DFT results

PBEsol+D3(BJ) gives Sn2CSe6 [C222] a conventional cell volume of 566.5 Å³, a number of formula units Z of 2 and a volume per atom of 31.47 Å³.
r2SCAN predicts that Sc3 Si5 [P$\bar{6}$2m, #189] has a conventional cell volume of 133.6 Å³ and a number of atoms in the cell of 8.
rVV10 gives HfZrTiS6 [Cm] a conventional cell volume (Z = 2) of 393.4 Å³.
r2SCAN+rVV10 predicts that B3N2As [R32] has a conventional cell volume (hexagonal axes, 36 atoms) of 476.0 Å³.